First-principles data

## Tc4MoLa5LiKO18 in P1, No. 1
HSE06 results
unit cell volume: 374.4 Å³
number of formula units Z: 1

## perovskite-type YRh3B in Pm-3m
r2SCAN results
unit cell volume (Z = 1): 72.80 Å³

## KHf20HTe8 in P1
r2SCAN+rVV10 results
unit cell volume: 729.0 Å³
number of formula units Z: 1

## CaGeO3 wollastonite
r2SCAN results
unit cell volume (Z = 6): 434.1 Å³

## Al4Ga2Sb5P in P3m1, No. 156
LDA results
unit cell volume: 319.8 Å³
number of formula units Z: 1
volume per atom: 26.65 Å³

## V2Mg2O7 in C2/m, No. 12
PET-MAD-S 1.6+D3(BJ) (machine-learned potential) results
unit cell volume: 263.2 Å³
number of formula units Z: 2

## PtBa2O4 in Pbam, No. 55
optB86b-vdW results
unit cell volume (Z = 2): 224.9 Å³

## Hf2TaAlC2 in P63/mmc
r2SCAN results
unit cell volume: 174.2 Å³
number of atoms in the cell: 12

## Ag2Ti in P6/mmm, No. 191
r2SCAN results
unit cell volume (Z = 1): 50.79 Å³
volume per atom: 16.93 Å³

## BaCuSb in P63/mmc
PBEsol results
unit cell volume (Z = 2): 168.4 Å³

## Mn2NF in Cmcm, No. 63
r2SCAN results
unit cell volume: 1147 Å³
number of formula units Z: 24

## beta-HgS
r2SCAN results
unit cell volume (Z = 4): 208.2 Å³
volume per atom: 26.02 Å³

## InVCl3 in P63/mmc
r2SCAN+rVV10 results
unit cell volume (Z = 2): 240.3 Å³
volume per atom: 24.03 Å³

## UCuO4 in P2_1/c, No. 14
r2SCAN+U results
unit cell volume (Z = 2): 157.6 Å³

## AgLi4F5 in C2/m, No. 12
PBEsol results
unit cell volume: 194.8 Å³
number of formula units Z: 2

## Nb4BTe5 in C2/m, No. 12
r2SCAN results
unit cell volume (20 atoms): 462.4 Å³

## LaNi in P21/m
PBEsol results
unit cell volume: 86.78 Å³
number of formula units Z: 2

## VP in P-6m2
LDA results
unit cell volume: 25.23 Å³
number of formula units Z: 1
volume per atom: 12.61 Å³

## V2ZrSrO8 in C2/m, No. 12
r2SCAN results
unit cell volume (Z = 2): 370.3 Å³

## Al4TiC4 in P-3m1, No. 164
r2SCAN results
unit cell volume: 200.2 Å³
number of atoms in the cell: 18

## ordered In0.5Ga0.5As0.75Sb0.25 in Fmm2, No. 42
SevenNet-0 (machine-learned potential) results
unit cell volume: 902.2 Å³
number of atoms in the cell: 32

## rutile-type WO2
r2SCAN results
unit cell volume: 66.60 Å³
number of atoms in the cell: 6
volume per atom: 11.10 Å³

## InGa3N4 in Pm
r2SCAN results
unit cell volume (8 atoms): 98.86 Å³
volume per atom: 12.36 Å³

## SnZnTi2 in I4/mmm, No. 139
r2SCAN results
unit cell volume (Z = 2): 136.1 Å³